First-principles data

When orthorhombic Fe3Al2Si4 (Cmcm) is calculated with r²SCAN, the plasma energy is 3.2 eV, the root mean square Fermi speed is 0.54 ×10⁶ m/s, the coupling weighted logarithmic mean phonon energy is 29 meV, the coupling weighted root mean square phonon energy is 33 meV, the lambda times mean square phonon energy is 200 meV² and the phonon energy below which half of lambda lies is 27 meV.